compound & space group & theory & remark & ω$_{max}$(Γ) [cm^-1] \\
\hline
Mg6PtGa2 & P-62m & GGA-PBEsol & without LO-TO splitting & 282 \\
Ba3O & Cmme & r²SCAN+rVV10 & has imaginary modes; without LO-TO splitting & 409 \\
Sr$_4$PbO$_5$ & No. 79 & GGA-PBEsol & without LO-TO splitting & 348 \\
HfSSe & No. 186 & HSE06+D3(BJ) & without LO-TO splitting & 329 \\